DFT results

Calculations on Ta5VCoSb in No. 25 with r²SCAN+rVV10 yield a density of states within about 0.2 eV of the Fermi energy of 0.877 states/eV per atom, a spin polarization ratio near the Fermi energy of 27.82 % and a max. atomic spin moment ms of 1.507 μ_B.
Calculations on a-Al21.6Si13.6Mg2.6O62.2 with r²SCAN+rVV10 (remark: a learned potential made the glass; this method failed its lab check; its conductivities tend to be low) yield a vibrational thermal conductivity at 600 K in the Allen–Feldman model of 1.39 W/m-K.
With r²SCAN shifted to the HSE06 gap, we obtain for Li2NdDyO2Se2 in No. 99 a zero-frequency electronic refractive index of 2.25, a high-frequency dielectric constant ε∞ of 5.06, a refractive index n (λ = 589 nm) of 2.34, a long-wavelength refractive-index anisotropy of 0.092, a birefringence (λ = 589 nm) of 0.107 and a reciprocal dispersive power of 20.
Calculations on FeBPO4(OH)2 in No. 154 with HSE06 yield a theoretical energy gap of 4.01 eV.